glassy As₆Se₂₁.₈Si₁₀Te₆₂.₂
functional: a learned potential
density: 4.951 g/cm³
number density: 28.706 atoms/nm³
mean coordination: 2.443

lithium hexafluorohafnate (space group P3̄1m)
functional: r2SCAN meta-GGA
density: 5.21 g/cm³
energy above competing phases: -15 meV/atom
cohesive energy: 5.36 eV/atom

MgLiBN₂ (space group I4̄m2)
functional: r2SCAN meta-GGA
density: 1.85 g/cm³
energy above competing phases: -17 meV/atom
cohesive energy: 4.89 eV/atom
expt.: MgLiBN2 (tetragonal): density 1.81 g/cm³ (X-ray density)

glassy Ta₀.₈Nb₀.₂O₂.₅
functional: r2SCAN+rVV10
remark: a learned potential made the glass
density: 6.787 g/cm³
Young's modulus: 95.672 GPa
mean coordination of the cations: 5.637
mean bond length: 1.952 Å
formation energy: -2.992 eV/atom

glassy In₀.₄₆Sn₀.₂₉Ga₀.₂₅O₁.₆₄₅
functional: r2SCAN+rVV10
remark: a learned potential made the glass
density: 6.451 g/cm³
Young's modulus: 114.879 GPa
mean coordination of the cations: 5.491
mean bond length: 2.075 Å
formation energy: -1.826 eV/atom

Cu₃NdBa₂O₆ (space group P4/mmm)
functional: r2SCAN meta-GGA
density: 6.49 g/cm³
energy above competing phases: -18 meV/atom
states at Fermi level: 0.12 per eV per atom

alpha-bismuth tin oxide (space group Cc)
functional: r2SCAN meta-GGA
density: 8.24 g/cm³
energy above competing phases: -32 meV/atom
cohesive energy: 4.42 eV/atom

Ga₂ZnGeN₄ (space group I4̄2m)
functional: r2SCAN meta-GGA
density: 6.10 g/cm³
energy above competing phases: 6 meV/atom
cohesive energy: 4.26 eV/atom

tantalum(IV) carbide (space group P6₃/mmc)
functional: r2SCAN+rVV10
density: 14.33 g/cm³
energy above competing phases: 28 meV/atom
cohesive energy: 8.72 eV/atom
states at Fermi level: 0.24 per eV per atom
expt.: TaC (Fm-3m): density 14.48 g/cm³ (theoretical density); TaC (NaCl type, Fm-3m): cohesive energy 8.49 eV per atom

Fe₆Ca₂SrAs₆ (space group C2/m)
functional: r2SCAN meta-GGA
density: 5.53 g/cm³
energy above competing phases: 8 meV/atom
cohesive energy: 4.01 eV/atom
states at Fermi level: 0.10 per eV per atom

Ru₂NdO₅ (space group Pnma)
functional: HSE06 hybrid DFT
density: 7.24 g/cm³

Zn₂Co₃Mg (space group P4/mmm)
functional: r2SCAN meta-GGA
density: 6.93 g/cm³
energy above competing phases: 85 meV/atom
cohesive energy: 3.14 eV/atom
states at Fermi level: 0.51 per eV per atom

glassy HfO₂-Al₂O₃-ZrO₂-SiO₂ (19.4 mol% ZrO₂, 14.3 mol% Al₂O₃ and 13.7 mol% SiO₂, balance HfO₂)
functional: r2SCAN+rVV10
remark: a learned potential made the glass
density: 6.714 g/cm³
Young's modulus: 141.261 GPa
mean coordination of the cations: 5.684
mean bond length: 2.010 Å
formation energy: -3.493 eV/atom

amorphous Sb38Ge24Se38
functional: r2SCAN+rVV10
remark: a learned potential made the glass
density: 5.320 g/cm³
Young's modulus: 28.833 GPa
mean coordination: 2.953
mean bond length: 2.632 Å
formation energy: -0.054 eV/atom

PtNiNb₄ (space group P4mm)
functional: r2SCAN meta-GGA
density: 10.57 g/cm³
mean distance to the nearest neighbour: 2.712 Å
mean distance from Pt to its 14 nearest neighbours: 2.911 Å
mean distance from Ni to its 14 nearest neighbours: 2.891 Å

amorphous Ge50Si11Sb9S30
functional: r2SCAN+rVV10
remark: a learned potential made the glass
density: 4.05 g/cm³